ordered GeS₀.₅Se₀.₅ in #156, substitutional Sb impurity at the Se site (SbSe), 1 in 9; rVV10; a 3.780 Å; c-axis length 7.953 Å; avg. dopant–NN distance (3 neighbors) 2.741 Å; relative change in volume per atom 0.046 %
hcp zinc metal in #194; r2SCAN+D3; a 2.610 Å; c-axis length 4.721 Å; vs experiment: a = 2.66, c = 4.94 Å (hexagonal)